Simulation summary

DFT-r2SCAN predicts that TaGe in P213 has an atomic volume of 16.7 Å^3/atom.
DFT-r2SCAN predicts that Mg₃Pt₂Ge₃ in #63 has an unscreened Drude plasma energy of 4.79 eV, a smallest principal value of unscreened ħω_p of 3.98 eV, a ħω of the lowest plasmon of 16.09 eV, a −ε′/ε″ (633 nm) of 0.08, a solar absorptance of an opaque sample of 41 % and a T_vis of a 10 nm film of 28 %.
r2SCAN+U gives perovskite RbUO₃ a magnetic moment of 0.00 Bohr magnetons per atom.
revTPSS predicts that Zr3Sb in I-4 has a density ρ of 7.21 g/cc and a total DOS at the Fermi energy of 0.73 per eV per atom.
SevenNet-0 (machine-learned potential) predicts that In₄AlP₃Sb₂ in #44 (remark: without LO-TO splitting) has a highest phonon wavenumber at q = 0 (without LO–TO splitting) of 336 cm⁻¹.
MACE-MPA-0 (machine-learned potential) gives Nb5Sn in Cmmm a Hill shear modulus of 50.53 GPa, a Hill-averaged Young's modulus of 138.5 GPa, a Poisson's ratio (Hill) of 0.371, a longitudinal sound speed in the polycrystalline material of 5.338 km s⁻¹, a polycrystalline transverse sound velocity of 2.420 km s⁻¹ and a θ_D^el of 306.0 K.
DFT-r2SCAN gives KTlCu₄Nb₂S₈ in #6 (under biaxial strain of -1% in the (100) plane) an atomic volume of 23.1 Å^3/atom.
r2SCAN+rVV10 with HSE06 band edges gives the Va_Te defect in LaYTe₃ in #63 (at (0, 0.35, 0.56), Wyckoff 8f, defect E_form minimized over allowed chemical potentials) (remark: further charges may be stable) a formation energy (charge +2, Fermi level at VBM) of 0.54 eV, a formation energy (charge +1, Fermi level at VBM) of 1.02 eV and a formation energy (charge 0, Fermi level at VBM) of 1.57 eV.
DFT-r2SCAN gives LaZr2Pt2 in I4/mmm an atomic volume of 23.6 Å^3/atom.
r2SCAN + spin-orbit coupling gives electrons as charge carriers in Ag₃InGa₂Se₆ in #82 (remark: The undoped crystal's own electrons and holes change the coefficient by 10 μV/K or more up to 10¹⁸ per cm³ at 900 K, and the second set's often at heavier doping and lower temperature too. Those values hang on the gap, and on giving electrons and holes the same relaxation time. r2SCAN usually makes a gap too narrow. HSE06 gives these bands a gap of 1.21 eV) a S (300 K, doping 1e+18 cm⁻³) of -198 uV/K and a S (300 K, doping 1e+19 cm⁻³) of -65 uV/K.
DFT-r2SCAN gives Zr₂Pt₂AlBi in #122 a powder SHG coefficient of 75.6 pm/V, a max. d_SHG (all polarizations parallel) of 103 pm/V and a Miller's ratio of 0.017 pm/V.
r2SCAN+rVV10 predicts that AgSn₅Te₆ in #12 has a ħω_p of 2.95 eV, an rms Fermi velocity ⟨v_F²⟩^(1/2) of 4.90 ×10⁵ m/s, a product of electrical resistivity ρ and carrier mean free path λ of 30.1 ×10⁻¹⁶ Ω m², a minimum plasma energy ħω_p of 2.79 eV, an ω_p,max of 3.20 eV and a ρ × λ (best axis) of 25.5 ×10⁻¹⁶ Ω m².
DFT-r2SCAN gives the (100) surface of LaIrSiN in P4/nmm (ending in LaIrSiN over LaIrSiN) an E_vac − E_F of 3.29 eV.
DD-RSH-CAM predicts that the Mg_Al defect in Al₃O₃N in #166 (Wyckoff position 3a (0, 0, 0)) (remark: further charges may be stable) has a (0/−) defect level above the top of the valence band of 1.73 eV and a (0/−) defect level below the bottom of the conduction band of 5.59 eV.
r2SCAN-L gives LaPtIn₄Ga₂ in #123 a density of electronic states g(E) within roughly 0.2 eV on either side of the Fermi level of 0.300 states/eV per atom.
r2SCAN + spin-orbit coupling predicts that electrons as charge carriers in Ag₂CdSiS₄ in #121 has a S (300 K, doping 1e+18 cm⁻³) of -300 uV/K, a S (300 K, doping 1e+19 cm⁻³) of -126 uV/K and a S (300 K, doping 1e+20 cm⁻³) of -34 uV/K.
r2SCAN+rVV10 with HSE06 band edges predicts that a rhombohedral B₁₃C₂(011̄2) contact on orthorhombic CaZrO₃(001) (remark: this method failed a lab check: a barrier's change between two metals on one substrate) has a Φ_Bn of 1.92 eV and a Φ_Bp of 3.72 eV.
PET-OMAD-S (machine-learned potential) gives YRhPtAu in #47 a Hill shear modulus of 68.19 GPa, a Hill-averaged Young's modulus of 179.4 GPa, a Poisson's ratio (Hill) of 0.315, a longitudinal sound speed in the polycrystalline material of 4.200 km s⁻¹, a polycrystalline transverse sound velocity of 2.181 km s⁻¹ and a θ_D^el of 283.2 K.
DFT-PBEsol gives Pb₂Zn₃S₂Te₃ in #160 (remark: without LO-TO splitting) a highest phonon wavenumber at q = 0 (without LO–TO splitting) of 294 cm⁻¹.
r2SCAN+U predicts that Ni₂InSnO₆ in #146 has a V_zz at the In nucleus of 6.51 ×10²¹ V/m², a quadrupole asymmetry parameter for indium of 0.00, an In quadrupolar coupling constant C_Q (absolute value) of 122 MHz, a highest ν_NQR(In) of 20.3 MHz, a V_zz at the Sn nucleus of 4.78 ×10²¹ V/m² and a quadrupole asymmetry parameter for tin of 0.00.
DFT-r2SCAN predicts that TlPuTeO₆ in #12 has an E_hull of 70 meV atom⁻¹, an atomization energy per atom of 4.52 eV per atom, a density ρ of 7.28 g/cc and an E_form (SOC) of -1.789 eV per atom.
DFT-r2SCAN gives Lu₅Rh₃ in #193 a bulk modulus B of 89.6 GPa.
r2SCAN+U gives Sr₂PaNpO₆ in #14 an on-site magnetic moment m_Pa of 0.05 Bohr magnetons and an on-site magnetic moment m_Np of 3.39 Bohr magnetons.
r2SCAN + spin-orbit coupling predicts that electrons as charge carriers in Al₂GeS in #122 has a S (900 K, doping 1e+18 cm⁻³) of -593 uV/K, a S (900 K, doping 1e+19 cm⁻³) of -396 uV/K, a S (900 K, doping 1e+20 cm⁻³) of -212 uV/K and a S (900 K, doping 1e+21 cm⁻³) of -79 uV/K.